Simulation summary

1. amorphous La2Si2O7, interstitial N, mean over sites: HSE06 hybrid DFT (remark: this method failed its lab check; a learned potential made the glass) charge-state transition level (+/0) referenced to the VBM 2.64 eV, charge-state transition level (+/0) under the CBM 3.20 eV, charge-state transition level (0/-) referenced to the VBM 3.09 eV, charge-state transition level (0/-) under the CBM 2.74 eV, charge-state transition level (-/2-) referenced to the VBM 3.77 eV, charge-state transition level (-/2-) under the CBM 2.06 eV
2. silver sulphite (Ag₂SO₃) in P2₁/c, Cl_O, 4e site (0.31, 0.69, 0.47): HSE06 hybrid DFT (remark: further charges may be stable) charge-state transition level (+/0) referenced to the VBM 1.56 eV, charge-state transition level (+/0) under the CBM 1.95 eV, charge-state transition level (0/-) referenced to the VBM 2.25 eV, charge-state transition level (0/-) under the CBM 1.26 eV
3. amorphous tellurium-oxygen (33.3 at.% Te and 66.7 at.% O), v_O, average over sites: r2SCAN meta-GGA (remark: the same calculation in HSE06 failed its lab check; a learned potential made the glass) charge-state transition level (2+/2-) referenced to the VBM 1.79 eV
4. Hg6Si2O7 in C2/m, Cl on O's site, site 8j at 0.19 0.18 0.26: DD-RSH-CAM charge-state transition level (+/-) referenced to the VBM 2.26 eV, charge-state transition level (+/-) under the CBM 0.53 eV
5. RbBS₃ in P2₁/c, F_S, 4e site (0.06, 0.7, 0.87): r²SCAN with HSE06 band edges (remark: further charges may be stable) charge-state transition level (+/-) referenced to the VBM 1.32 eV, charge-state transition level (+/-) under the CBM 2.15 eV
6. monoclinic hafnium dioxide, La_Hf-Ca_Hf associate: HSE06 hybrid DFT (remark: the host may rearrange around Ca_Hf–La_Hf(-1)) charge-state transition level (-/3-) referenced to the VBM 1.79 eV, charge-state transition level (-/3-) under the CBM 3.90 eV
7. ZnRh₂Se₄ in Fd3̄m, N_Se: HSE06 hybrid DFT charge-state transition level (+/-) referenced to the VBM 0.40 eV, charge-state transition level (+/-) under the CBM 0.93 eV
8. Zr5Ti7O24 in Pc, interstitial Zr: HSE06 hybrid DFT charge-state transition level (4+/3+) referenced to the VBM 3.56 eV, charge-state transition level (4+/3+) under the CBM 1.28 eV, charge-state transition level (3+/2+) referenced to the VBM 4.46 eV, charge-state transition level (3+/2+) under the CBM 0.38 eV
9. K₂ZrSi₃O₉ in P6₃/m, N_O, Wyckoff position 6h (0.48, 0.39, 0.25): r²SCAN with HSE06 band edges (remark: further charges may be stable) charge-state transition level (0/-) referenced to the VBM 2.75 eV, charge-state transition level (0/-) under the CBM 3.93 eV
10. amorphous aluminum-hafnium-oxygen (25 at.% Al, 12.5 at.% Hf and 62.5 at.% O), Rh_Al, average over sites: HSE06 hybrid DFT (remark: this method failed its lab check; a learned potential made the glass) charge-state transition level (+/0) referenced to the VBM 1.50 eV, charge-state transition level (+/0) under the CBM 4.23 eV, charge-state transition level (0/-) referenced to the VBM 2.95 eV, charge-state transition level (0/-) under the CBM 2.78 eV, charge-state transition level (-/2-) referenced to the VBM 4.20 eV, charge-state transition level (-/2-) under the CBM 1.53 eV
11. Nb2Se9 in P-1, interstitial H: r²SCAN+rVV10 with HSE06 band edges charge-state transition level (0/-) referenced to the VBM 0.59 eV, charge-state transition level (0/-) under the CBM 0.89 eV
12. SbO(AsO4) in P212121, Si on Sb's site: DD-RSH-CAM charge-state transition level (+/0) referenced to the VBM 2.51 eV, charge-state transition level (+/0) under the CBM 3.79 eV, charge-state transition level (0/-) referenced to the VBM 3.20 eV, charge-state transition level (0/-) under the CBM 3.11 eV